Simulation summary

calcium thioaluminate (CaAl<sub>2</sub>S<sub>4</sub>) [No. 166] was studied in r²SCAN+rVV10, where its unit-cell volume (hexagonal axes, Z = 3) equals 465.4 Å³.
strontium hydroxide (Sr(OH)<sub>2</sub>) [No. 62] was studied in PET-OMATPES (a learned potential that was trained on r²SCAN), at its own relaxed structure and not DFT's, where its conventional cell volume equals 231.6 Å³, its number of formula units Z equals 4 and its volume per atom equals 11.58 Å³.
Within r²SCAN+rVV10, HfZrMoTe<sub>6</sub> [No. 156] is found to have a cell volume of 257.5 Å³ and a number of formula units Z of 1.
Within MACE-MPA-0 (machine-learned potential), Y<sub>3</sub>CuZn<sub>2</sub> [No. 123] is found to have a volume of the conventional unit cell of 134.1 Å³ and a number of atoms in the cell of 6.
SrCd<sub>2</sub>Sb<sub>2</sub> [No. 164] was studied in BLYP, where its cell volume V (5 atoms) equals 167.9 Å³.
Ga<sub>6</sub>Al [No. 166] was studied in r²SCAN+rVV10, where its cell volume (hexagonal axes, 21 atoms) equals 362.2 Å³.
Within HSE06, BaPoO<sub>3</sub> [No. 167] is found to have a conventional cell volume (hexagonal axes) of 505.5 Å³ and a number of atoms in the cell of 30.
PbSn<sub>4</sub>S<sub>5</sub> [No. 139] was studied in PBE, where its conventional cell volume (20 atoms) equals 514.4 Å³.
Within PBEsol, BaSr3Sc2O6 [C2] is found to have a unit-cell volume of 388.0 Å³ and a number of formula units Z of 2.
SrPbSbI [No. 160] was studied in rev-vdW-DF2, where its volume of the conventional unit cell (hexagonal axes) equals 458.2 Å³ and its number of atoms in the cell equals 12.
InGeS<sub>3</sub> [No. 162] was studied in HSE06, where its cell volume V (10 atoms) equals 263.8 Å³ and its volume per atom equals 26.38 Å³.
Cd2Zr2P3Cl3 [C2/m] was studied in SevenNet-0+D3(BJ) (machine-learned potential), where its unit cell volume (Z = 2) equals 433.1 Å³.
Within SevenNet-0 (machine-learned potential), MgHfTiO5 [Amm2] is found to have a conventional cell volume of 403.7 Å³, a number of formula units Z of 4 and a volume per atom of 12.62 Å³.
AlB [No. 164] was studied in r2SCAN, where its cell volume V (Z = 6) equals 126.7 Å³ and its volume per atom equals 10.56 Å³.
Pd<sub>3</sub>Co<sub>3</sub>Sn<sub>2</sub> [No. 166] was studied in PBE, where its unit cell volume (hexagonal axes, 24 atoms) equals 362.3 Å³.
Within PBEsol, fluorite TiO2 [Fm-3m] is found to have a unit cell volume (12 atoms) of 109.0 Å³.
Within HSE06+D3, PbIF [P4/nmm] is found to have a volume of the conventional unit cell (6 atoms) of 151.7 Å³ and a volume per atom of 25.28 Å³.
Within PBEsol, BaScSb [P4/nmm] is found to have a conventional cell volume (Z = 2) of 190.6 Å³.
Pd<sub>5</sub>S<sub>8</sub> [No. 216] was studied in r2SCAN, where its unit cell volume equals 1000 Å³, its number of atoms in the cell equals 52 and its volume per atom equals 19.24 Å³.
Within SevenNet-l3i5 (machine-learned potential), InAl<sub>2</sub>Ga<sub>2</sub>N<sub>3</sub>As<sub>2</sub> [No. 8] is found to have a unit cell volume (Z = 2) of 325.6 Å³ and a volume per atom of 16.28 Å³.
Within r2SCAN, K<sub>7</sub>CuSi<sub>8</sub> [No. 205] is found to have a unit cell volume (Z = 4) of 1898 Å³.
B4 magnesium sulfide was studied in r2SCAN, where its unit cell volume (4 atoms) equals 90.72 Å³ and its volume per atom equals 22.68 Å³.
LaRuPbSi [P21/m] was studied in MACE-MPA-0 (machine-learned potential), where its cell volume (Z = 2) equals 181.9 Å³ and its volume per atom equals 22.74 Å³.
NiAlB [No. 63] was studied in PBE, where its unit cell volume (Z = 4) equals 129.0 Å³ and its volume per atom equals 10.75 Å³.